TiMoN2 in Pnma, no. 62
functional: DFT (PBEsol)
cell volume V: 151.4 Å³
number of atoms in the cell: 16

Fe2NO5 in I4_1/amd, no. 141
functional: DFT (PBEsol)
cell volume V: 315.5 Å³
number of formula units Z: 4

Rb2YPuO4 in P2/m, no. 10
functional: DFT (r2SCAN)
cell volume V (8 atoms): 142.2 Å³

NbVO4 in I41md
functional: r2SCAN+U+rVV10
cell volume V (24 atoms): 264.5 Å³